| Formula | Symmetry | System | Method | Surface ionization energy (IE) calculated with a semilocal XC functional [eV] | Semilocal electron affinity χ = E_vac − EC [eV] |
|---|---|---|---|---|---|
| ScCuTeS (11-20) | No. 156 | - | r2SCAN+rVV10 | 4.43 | 3.85 |
| CdMg2Te3 (010) | No. 9 | atoms: as cut, against: water | r2SCAN+rVV10 | 5.27 | 2.88 |